{"formula": "CdS", "sg": "P63/mmc", "xc": "DFT-PBE", "energy difference ΔE with respect to the zincblende phase [meV atom⁻¹]": 181.1}
{"formula": "carborundum", "sg": "P3m1", "xc": "TPSS", "remark": "doubtful: it includes the strain energy of another functional's geometry", "energy difference ΔE with respect to the zincblende phase [meV atom⁻¹]": 0.40}